Crystal & Symmetry & Theory & Result \\
\hline
titanium tin carbide MAX phase & - & DFT (r2SCAN) & calculated band gap with SOC 0.00 eV \\
triclinic Ba$_{7}$PbAs$_{16}$S$_{32}$ & P1 & HSEsol & calculated band gap with SOC 2.54 eV; mass density 3.85 g/cm3; formation energy with respect to competing phases 54 meV/atom \\
tetragonal PbZr$_{31}$O$_{64}$ & P$\bar{4}$2m & hybrid DFT (HSE06) & calculated band gap with SOC 4.27 eV \\
monoclinic SbAs$_{2}$Se$_{6}$ & C2/c & hybrid DFT (HSE06) & calculated band gap with SOC 0.00 eV \\
orthorhombic Ag$_{3}$Te$_{2}$Se & Immm & DFT (r2SCAN) & calculated band gap with SOC 0.00 eV \\
rhombohedral Mg$_{4}$RhAgAu$_{2}$ & R$\bar{3}$m & DFT (r2SCAN) & calculated band gap with SOC 0.00 eV \\
Mg15Zn8GeSe16S8 & P1 & r2SCANh & calculated band gap with SOC 2.45 eV; mass density 3.58 g/cm3; formation energy with respect to competing phases 54 meV/atom \\
Zr3NiIrAuAl3 & P-6 & DFT (r2SCAN) & calculated band gap with SOC 0.00 eV \\
orthorhombic Ta$_{2}$PtAl & Immm & DFT (r2SCAN) & calculated band gap with SOC 0.00 eV \\
hexagonal MnIr$_{3}$ & P6$_{3}$/mmc & DFT (r2SCAN) & calculated band gap with SOC 0.00 eV \\
orthorhombic BiRh$_{3}$O$_{6}$ & Cmmm & hybrid DFT (HSE06) & calculated band gap with SOC 0.00 eV \\
tetragonal HfNb$_{2}$Mo$_{3}$ & P4/mmm & DFT (r2SCAN) & calculated band gap with SOC 0.00 eV \\